Li6NiFe(CO3)2(PO4)2 in Pm by r2SCAN+U => magnetic transition temperature from mean-field theory (MFT) 17 K, Curie–Weiss temperature -13 K
TiIBr₂ in Amm2, no. 38 by r2SCAN+U+rVV10 => magnetic transition temperature from mean-field theory (MFT) 424 K, Curie–Weiss temperature -333 K, magnon bandwidth 243 meV, maximum magnon velocity v_max 110 km s⁻¹
RbKNiBr₄ in P2₁/m, no. 11 by r2SCAN+U+rVV10 => magnetic transition temperature from mean-field theory (MFT) 13 K, Curie–Weiss temperature -14 K
Y₂AlCrO₆ in P2₁/c, no. 14 by r2SCAN+U => magnetic transition temperature from mean-field theory (MFT) 3.5 K, Curie–Weiss temperature 0.57 K